Simulation summary

Compound, Symmetry, Case, Functional, Single-axis instantaneous local moment (frontier-band DMFT) [Bohr magnetons]
Mg5VO6, "P2/m, #10", "bands: r2scan, kelvin: 600", r2SCAN+DMFT on the frontier bands at 600 K, 2.99